We ran r²SCAN+U shifted to the HSE06 gap on Ba3Fe2Ta6O21 (C2/c) and found that its refractive index in the long-wavelength limit is 2.08, its high-frequency dielectric constant is 4.34, its real refractive index (589 nm) is 2.14, its long-wavelength refractive-index anisotropy is 0.019, its Δn(589 nm) is 0.018 and its Abbe coefficient is 26.
We ran DFT (r2SCAN) on Mg2Ni2Al (#71) and found that its incompressibility is 94 GPa.
When Pt5InGe (#123) (biaxially strained by +1.5% in the (001) plane, cell otherwise fixed) is calculated with hybrid DFT (HSE06), the DOS within ~0.2 eV of E_F is 0.354 states/eV per atom, the strain energy is 10.36 meV per atom and the half-trace of the in-plane stress tensor (compression negative) is 6.505 GPa.
When Y2Rh5P2 (#123) is calculated with DFT (PBEsol), the lowest q = 0 optical phonon frequency ν_opt (minus sign if imaginary) is 101.3 cm-1.
When Sc3OsZn2 (#65) is calculated with DFT (r2SCAN), the ε_2^inter(3 eV) is 14 and the ε_2^inter(5 eV) is 9.6.
When AuPS2 (Cm) (+2.4% uniaxial strain along [001], other dimensions held) is calculated with rVV10, the lowest q = 0 optical phonon frequency ν_opt (minus sign if imaginary) is 82.71 cm-1.
When Zn2InPN4 (#31) is calculated with DFT (r2SCAN) (remark: signs depend on the cell's orientation), the electronic contribution to the Pockels coefficient r33 is -1.04 pm/V, the electronic contribution to the Pockels coefficient r51 is 0.58 pm/V, the electronic contribution to the Pockels coefficient r23 is 0.18 pm/V, the electronic contribution to the Pockels coefficient r13 is 0.58 pm/V and the electronic contribution to the Pockels coefficient r42 is 0.17 pm/V.
When BaLaAg10 (#47) is calculated with DFT (r2SCAN), the C44 is 20.1 GPa, the C55 is 21.1 GPa and the C66 is 21.6 GPa.
We ran r²SCAN+rVV10 with HSE06 band edges on the Pb self-interstitial (Pb_i) in α-lead(II) oxide (#129) (at the defect's most favorable μ limit) (remark: further charges may be stable) and found that its energy of formation for net charge +2 with the electron chemical potential at the VBM is 1.39 eV, its energy of formation for net charge +1 with the electron chemical potential at the VBM is 2.74 eV, its energy of formation for net charge 0 with the electron chemical potential at the VBM is 4.08 eV, its energy of formation for net charge -1 with the electron chemical potential at the VBM is 5.81 eV and its energy of formation for net charge -2 with the electron chemical potential at the VBM is 7.68 eV.
When BaSrMgZn (#216) is calculated with DFT (r2SCAN), the unscreened Drude plasma energy is 3.60 eV, the energy of the lowest plasmon mode is 8.47 eV, the −Re(ε)/Im(ε) at a wavelength of 633 nm is 0.45, the solar energy absorption of an opaque layer is 37 %, the luminous transmittance of a 10 nm thick film is 38 % and the average interband contribution to Im(ε) in the 800–2500 nm range is 26.
When the (21-30) surface of Hf3Ta2Si3B (P63/mcm) is calculated with DFT (r2SCAN), the work function is 4.5 eV.
When CaSn2O5 (#2) is calculated with DFT (r2SCAN), the energy above the convex hull is 68 meV per atom, the cohesive energy of the solid is 5.05 eV per atom, the density is 5.66 g/cm³ and the ΔH_f (incl. SOC) is -2.189 eV per atom.
We ran DFT (r2SCAN) on TaPd2Au (#47) and found that its magnitude of the Pd quadrupole coupling constant is 95.9 MHz and its highest ν_NQR(Pd) is 27.7 MHz.
We ran r²SCAN+rVV10 on V3Si(110) on top of GaAs(110) and found that its minimum interfacial distance is 2.35 angstrom and its interface dipole potential is -0.747 eV.
When CaRh2Al2 (#129) is calculated with DFT (r2SCAN), the g(E_F) is 0.36 per eV per atom.
We ran optPBE-vdW on Sr2NiO3 (Immm) and found that its average volume per atom is 15 A^3/atom.